Calculated properties

We ran r2SCAN on Sc<sub>3</sub>SiSe<sub>2</sub> [C2/c, No. 15] and found that its ħω_ph at 50% of cumulative ρ(77 K) is 19 meV.
We ran r2SCAN on Ca<sub>3</sub>GeN<sub>3</sub> [R-3, No. 148] and found that its electronic part of the relative permittivity at the r²SCAN level is 5.89.
When TiTa<sub>2</sub>Si<sub>3</sub>C<sub>6</sub> [P3m1, No. 156] is calculated with r2SCAN+D3(BJ), the average DOS within approximately ±0.4 eV of the Fermi level is 0.289 states/eV per atom.
When UHf3C4 [R-3m] is calculated with r2SCAN, the site magnetic moment (max.) is 1.02 Bohr magnetons, the net magnetization is 0.00 T, the magnitude of the spin polarisation of the Fermi-level density of states is 0.00 % and the energy of the lowest non-ferromagnetic order relative to the ferromagnetic state is -7 meV per magnetic atom.
When Mo<sub>3</sub>Ti<sub>4</sub> [R-3m, No. 166] is calculated with EAM (force field), the volume is 16.8 A^3/atom.
When BSe [R-3m, No. 166] (-2% isotropic strain within the (0001) plane) is calculated with PBEsol on HSE06 bands+SOC (remark: doubtful), the hole mobility at 300 K averaged over x, y and z is 249.2 cm2/V·s and the out-of-plane hole mobility at 300 K (normal to the strain plane) is 492.9 cm2/V·s.
We ran r2SCAN on Na<sub>4</sub>Si<sub>2</sub>S<sub>5</sub> [P-1, No. 2] and found that its m<sub>e</sub>* at 28° from the (010) plane normal is 0.51 m0, its electron m* at 20° relative to [1−1−1] is 0.81 m0 and its electron effective mass along a direction 24° from [100] is 1.4 m0.
We ran r2SCAN+rVV10 with HSE06 band edges on the V<sub>Zr</sub> defect in CdI2-type ZrSe<sub>2</sub> (in the growth regime where the defect forms most readily) and found that its defect formation energy ΔH<sub>D</sub>,q (q = +2, E<sub>F</sub> = E<sub>V</sub>) is 2.53 eV, its defect formation energy ΔH<sub>D</sub>,q (q = +1, E<sub>F</sub> = E<sub>V</sub>) is 2.69 eV, its defect formation energy ΔH<sub>D</sub>,q (q = 0, E<sub>F</sub> = E<sub>V</sub>) is 2.55 eV, its defect formation energy ΔH<sub>D</sub>,q (q = -1, E<sub>F</sub> = E<sub>V</sub>) is 3.47 eV, its defect formation energy ΔH<sub>D</sub>,q (q = -2, E<sub>F</sub> = E<sub>V</sub>) is 3.85 eV and its defect formation energy ΔH<sub>D</sub>,q (q = -3, E<sub>F</sub> = E<sub>V</sub>) is 5.10 eV.